Calculated properties

At the r2SCAN+U level, Co₂O₉RhSr₃ (C2, no. 5) shows a mean Bader charge (Sr) of 1.64 e, a mean Bader charge (Co) of 1.73 e, a mean Bader charge (Rh) of 1.95 e and a mean Bader charge (O) of -1.15 e.

According to DFT-r2SCAN, CmZn₃As₃ (R3̄, no. 148) has a mean Bader charge (Cm) of 1.60 e, a mean Bader charge (Zn) of 0.55 e and a mean Bader charge (As) of -1.09 e.

At the DFT-r2SCAN level, Pt₂TiZn₃ (C2/m, no. 12) shows a mean Bader charge (Ti) of 1.57 e, a mean Bader charge (Pt) of -1.19 e and a mean Bader charge (Zn) of 0.27 e.

According to DFT-r2SCAN, Ho5Ni2Sb (I4/mcm) has a mean Bader charge (Ho) of 1.17 e, a mean Bader charge (Ni) of -1.91 e and a mean Bader charge (Sb) of -2.05 e.